DFT results

formula  symmetry  theory  result
orthorhombic Ir3Rh2Mo3  Immm  DFT-r2SCAN  volume of the unit cell (Z = 2) 231.8 Å³
NaNbO3  Pm-3m  DFT-PBEsol  unit cell volume 61.36 Å³; number of atoms in the cell 5
Cu3Au-type AuAg3  -  PET-OMAD-S (machine-learned potential)  unit cell volume 66.59 Å³; number of formula units Z 1
hexagonal Al4Ti6C7  P-6m2  DFT-r2SCAN  conventional cell volume 194.1 Å³; number of atoms in the cell 17
trigonal thallium aluminum molybdate (TlAlMo2O8)  P-3m1  DFT-PBEsol  unit cell volume 196.5 Å³; number of atoms in the cell 12
orthorhombic BiCu2Ag2Sr4As3  Imm2  PET-OMat-S (machine-learned potential)  conventional cell volume (24 atoms) 617.2 Å³
NiGe4  I4/mmm  DFT-r2SCAN  unit cell volume (Z = 2) 171.0 Å³
trigonal MoTi5  P-3m1  r2SCAN+SOC  unit-cell volume (Z = 1) 99.49 Å³; volume per atom 16.58 Å³
trigonal Al2Ag2MgCa  P-3m1  DFT-r2SCAN  conventional cell volume (Z = 1) 125.5 Å³; volume per atom 20.92 Å³
Hg2GeF6  R3m  DFT-r2SCAN  volume of the conventional unit cell (hexagonal axes) 535.1 Å³; number of formula units Z 3
orthorhombic Co2Mn2GeSi  Pmc21  DFT-r2SCAN  cell volume V (12 atoms) 149.9 Å³
PbRuO3Se  Amm2  DFT-PBEsol  volume of the unit cell 187.2 Å³; number of formula units Z 2
trigonal Be12Sb4O21  P31m  DFT-r2SCAN  unit cell volume (74 atoms) 682.3 Å³; volume per atom 9.220 Å³
orthorhombic ZnAu2SiS4  Pmn21  PET-OMat-S+D3(BJ) (machine-learned potential)  volume of the conventional unit cell 322.6 Å³; number of atoms in the cell 16
tetragonal Pt4Mn  I4/m  DFT-r2SCAN  cell volume 151.2 Å³; number of atoms in the cell 10
orthorhombic Cu2CoTa  Pmmn  DFT-PBEsol  unit cell volume (8 atoms) 99.86 Å³
YCo2Zn3  Imma  DFT-r2SCAN  volume of the unit cell 369.1 Å³; number of atoms in the cell 24
hexagonal InZr3  P63/mmc  MS1  cell volume V (8 atoms) 178.6 Å³
hexagonal lithium chloride (LiCl)  P63mc  PBE+D3  cell volume V (Z = 2) 80.35 Å³
triclinic LiNdSe2O8  P-1  DFT-r2SCAN  volume of the unit cell (Z = 2) 329.8 Å³
tetragonal Ru5Nb4Zr  P4/mmm  DFT-r2SCAN  unit cell volume (10 atoms) 161.0 Å³
trigonal PdCo3  P-3m1  DFT-PBEsol  unit cell volume (Z = 4) 185.5 Å³
monoclinic CdBaLi2As2  P2/m  DFT-r2SCAN  volume of the conventional unit cell 274.3 Å³; number of atoms in the cell 12
tetragonal SnTiO3  P4mm  DFT (LDA)  unit cell volume 61.54 Å³; number of atoms in the cell 5; volume per atom 12.31 Å³
KPaP2  R-3m  HSEsol  unit cell volume (hexagonal axes) 322.1 Å³; number of atoms in the cell 12
monoclinic ordered GaP0.125As0.875  Cm  MACE-MPA-0 (machine-learned potential)  volume of the conventional unit cell (32 atoms) 744.4 Å³; volume per atom 23.26 Å³
9R-barium manganese trioxide  R-3m  r2SCAN+U  cell volume (hexagonal axes, 45 atoms) 584.1 Å³; volume per atom 12.98 Å³
monoclinic Mo2Mg4O9  C2/c  r2SCAN+U  cell volume V 638.4 Å³; number of formula units Z 4; volume per atom 10.64 Å³
MnP-type WP  Pnma  DFT-r2SCAN  conventional cell volume 116.3 Å³; number of atoms in the cell 8
Zr2Ag3  P4/nmm  r2SCAN+D3(BJ)-ATM  unit cell volume (Z = 2) 191.2 Å³
Sr2Pt2In  Immm  DFT-r2SCAN  unit cell volume 252.2 Å³; number of formula units Z 2
orthorhombic PbMoV2  Ama2  DFT-PBEsol  volume of the unit cell 251.8 Å³; number of formula units Z 4